{"compound": "olivine-type SnMg2S4", "method": "r²SCAN", "ΔE_f [eV per atom]": -1.16}
{"compound": "V2Fe2CoZnO10", "space_group": "Pmn21", "method": "r²SCAN", "ΔE_f [eV per atom]": -1.98}
{"compound": "NbY3O7", "space_group": "Cmcm", "method": "r²SCAN+D3(BJ)-ATM", "ΔE_f [eV per atom]": -3.66}
{"compound": "cubic CdO2", "space_group": "Pa-3", "method": "HSE", "ΔE_f [eV per atom]": -0.56}